{"formula": "cubic TaN (100)/tetragonal CuAlSe2 (110) contact", "xc": "r2SCAN+rVV10 with HSE06 band edges", "remark": "this method failed a lab check: a barrier's change between two metals on one substrate", "Schottky barrier Φ_n [eV]": 0.94, "Schottky barrier Φ_p [eV]": 1.37}
{"formula": "Ni in place of Co at the interface of CoSi2(001) on Si(001), sevenfold", "case": "1.69×10¹⁴ per cm²", "xc": "HSE06", "remark": "an idealized interface; the same calculation in r2SCAN failed its lab check", "n-type Schottky barrier height [eV]": 0.66, "p-type Schottky barrier height [eV]": 0.49}
{"formula": "PtSn2 on top of SiGe (001)", "xc": "r2SCAN with HSE06 band edges", "remark": "this method failed its lab check", "Schottky barrier Φ_n [eV]": 0.82, "Schottky barrier Φ_p [eV]": 0.22}
{"formula": "tetragonal Mo5Si3 (100)/cubic OsSi (100) contact", "xc": "r2SCAN+rVV10 with HSE06 band edges", "remark": "this method failed a lab check: a barrier's change between two metals on one substrate", "Schottky barrier Φ_n [eV]": 0.71, "Schottky barrier Φ_p [eV]": 0.09}
{"formula": "Mo3Os on Si(001)", "xc": "r2SCAN with HSE06 band edges", "remark": "this method failed its lab check", "Schottky barrier Φ_n [eV]": 0.64, "Schottky barrier Φ_p [eV]": 0.47}
{"formula": "MgAg on top of 6H-SiC (000-1)", "xc": "r2SCAN with HSE06 band edges", "remark": "this method failed its lab check", "Schottky barrier Φ_n [eV]": 2.10, "Schottky barrier Φ_p [eV]": 0.80}
{"formula": "hexagonal La (0001)/orthorhombic Ca3SiO (110) contact", "xc": "r2SCAN+rVV10 with HSE06 band edges", "remark": "this method failed a lab check: a barrier's change between two metals on one substrate", "Schottky barrier Φ_n [eV]": 0.30, "Schottky barrier Φ_p [eV]": 0.25}
{"formula": "LaGe on SiGe(110)", "xc": "r2SCAN with HSE06 band edges", "Schottky barrier Φ_n [eV]": 0.70, "Schottky barrier Φ_p [eV]": 0.33}